Computed values

[DFT (r2SCAN)] CrV2Si (No. 40): energy above the convex hull = 0.0 meV/atom, crystal binding energy relative to isolated atoms = 4.81 eV atom⁻¹, density of states at the Fermi level = 0.46 per eV per atom, bare Sommerfeld coefficient = 4.28 mJ/(mol K²), ρ = 6.19 g/cc
[PBEsol+DMFT] Rh2CsAs2 (101) surface (No. 139), 11.5 Å thin film: linear specific heat coefficient γ = 7.540 mJ/(mol K²)
[PBEsol+DMFT] IrRuO4 (No. 31), (001) in-plane biaxial strain of +2.4%, no out-of-plane cell relaxation: linear specific heat coefficient γ = 13.488 mJ/(mol K²)
[DFT (r2SCAN)] RhLa3Si2 (No. 62): energy above the convex hull = 0.0 meV/atom, crystal binding energy relative to isolated atoms = 5.28 eV atom⁻¹, density of states at the Fermi level = 0.22 per eV per atom, bare Sommerfeld coefficient = 3.12 mJ/(mol K²), ρ = 6.09 g/cc
[DFT (r2SCAN)] Pd2MgY3 (No. 123): energy above the convex hull = 47 meV/atom, crystal binding energy relative to isolated atoms = 4.33 eV atom⁻¹, density of states at the Fermi level = 0.71 per eV per atom, bare Sommerfeld coefficient = 10.02 mJ/(mol K²), ρ = 5.91 g/cc
[r²SCAN+rVV10, harmonic] CdI2-type SiS2 (No. 164): r2SCAN ratio of the top to the bottom of the first phonon gap (1 if gapless) = 1, zero-point energy EZP from r2SCAN phonons = 56.5 meV/atom, vibrational contribution to the entropy at 298 K using the r²SCAN functional = 59.7 J/(mol K) [experiment: SiS2 (Ibam): standard entropy = 80.3 J/(mol K) (298 K)]
[PBEsol+DMFT] Zn2RhBa (No. 160): linear specific heat coefficient γ = 3.940 mJ/(mol K²)
[PET-OMAD-S (machine-learned potential)] PtLaSb (No. 216): lowest optical-branch frequency at the BZ center (negative for an imaginary mode) = 89.80 cm⁻¹, coefficient of linear expansion at 300 K averaged over the three principal axes = 14.77 ×10⁻⁶ K⁻¹, thermodynamic Grüneisen parameter γth at 300 K = 2.704, constant-pressure heat capacity at 300 K = 75.84 J/(mol K), S_298.15 = 138.24 J/(mol K)
[PBEsol+DMFT] SnNi6Sb (No. 187): linear specific heat coefficient γ = 16.720 mJ/(mol K²)
[DFT (r2SCAN)] Ga6Rh5Co (No. 71): energy above the convex hull = 7 meV/atom, crystal binding energy relative to isolated atoms = 4.71 eV atom⁻¹, density of states at the Fermi level = 0.34 per eV per atom, bare Sommerfeld coefficient = 9.7 mJ/(mol K²), ρ = 10.31 g/cc
[PET-OMAD-S (machine-learned potential)] TiGeO4 (I-4m2): coefficient of linear expansion at 300 K averaged over the three principal axes = 3.590 ×10⁻⁶ K⁻¹, thermodynamic Grüneisen parameter γth at 300 K = 0.745, constant-pressure heat capacity at 300 K = 108.72 J/(mol K), S_298.15 = 94.08 J/(mol K)
[r²SCAN+rVV10] Al4P6S18 (No. 5): isochoric molar heat capacity at 50 K = 95 J/(mol K), isochoric molar heat capacity at 100 K = 274 J/(mol K), isochoric molar heat capacity at 200 K = 484 J/(mol K), isochoric molar heat capacity at 298 K = 580 J/(mol K), isochoric molar heat capacity at 600 K = 664 J/(mol K), isochoric molar heat capacity at 1000 K = 686 J/(mol K)